Simulation summary

delta-NW (space group P-6m2, No. 187) | PBE | unit cell volume (2 atoms): 20.52 Å³
Ag8AuPt2 (space group C2/m, No. 12) | PBEsol | unit cell volume: 358.2 Å³ | number of atoms in the cell: 22
Hf2IrRu (space group Fm-3m, No. 225) | PBEsol | cell volume (16 atoms): 267.2 Å³ | volume per atom: 16.70 Å³
AgMn2Ni (space group P4/mmm, No. 123) | PBE | volume of the conventional unit cell (Z = 1): 57.99 Å³
Ag3NiPd4 (space group Fmmm, No. 69) | EAM (force field) | conventional cell volume (Z = 4): 484.1 Å³ | volume per atom: 15.13 Å³
MoN2Ti (space group P4/mmm, No. 123) | PBE | unit cell volume (Z = 1): 39.53 Å³ | volume per atom: 9.883 Å³
Zr4S5Se2Te (space group P3m1) | rev-vdW-DF2 | volume of the unit cell (12 atoms): 286.6 Å³
As4BeSi2Zn (space group I-4, No. 82) | r²SCAN | unit-cell volume (Z = 2): 322.8 Å³
MgO4Zn3 (space group Amm2, No. 38) | PBEsol | conventional cell volume: 197.7 Å³ | number of formula units Z: 2 | volume per atom: 12.36 Å³
As5BrCl2Ga5H5I2 (space group P3m1, No. 156) | HSE06+D3 | volume of the conventional unit cell (20 atoms): 443.0 Å³ | volume per atom: 22.15 Å³
As2Au2Li (space group I4/mmm, No. 139) | PET-OMAD-S (machine-learned potential) | unit cell volume (Z = 2): 203.9 Å³ | volume per atom: 20.39 Å³
alpha-cristobalite O2Si | rigid-ion Morse (force field) | unit cell volume (Z = 4): 159.3 Å³ | volume per atom: 13.28 Å³
TaIrSi2 (space group Pmc21) | PBEsol | unit cell volume: 114.9 Å³ | number of formula units Z: 2
La3Sn2Zn (space group P4/mmm, No. 123) | PET-MAD-S 1.6 (machine-learned potential) | unit cell volume (6 atoms): 174.1 Å³
TiSnO4 (space group Pmma) | r²SCAN+U | cell volume V: 151.0 Å³ | number of formula units Z: 2
ClF3V (space group Aea2, No. 41) | r²SCAN+rVV10 | cell volume V (20 atoms): 318.0 Å³
CaO3Sn (space group R-3c, No. 167) | r²SCAN | unit cell volume (hexagonal axes): 375.9 Å³ | number of atoms in the cell: 30
AcCa3O12Ti4 (space group Pm, No. 6) | r²SCAN+U | volume of the unit cell: 233.8 Å³ | number of atoms in the cell: 20
Zr2Ge (space group I4/mcm) | r²SCAN | conventional cell volume (12 atoms): 240.5 Å³
Nb2O8TaTi (space group Cm, No. 8) | PBEsol | volume of the unit cell: 309.4 Å³ | number of formula units Z: 2
Al2Ge2Sr (space group Fmmm, No. 69) | r²SCAN (remark: doubtful: it relaxed to a cell whose proportions differ from the given one's by over 8%) | volume of the unit cell (20 atoms): 447.4 Å³
Cu7STl (space group P4/nmm, No. 129) | r²SCAN+rVV10 | volume of the conventional unit cell: 255.2 Å³ | number of formula units Z: 2
C4MoW4 (space group I4/m, No. 87) | PBEsol | unit cell volume: 196.1 Å³ | number of formula units Z: 2
AuBS2 (space group Pmc21, No. 26) | rev-vdW-DF2 | unit cell volume (Z = 2): 157.0 Å³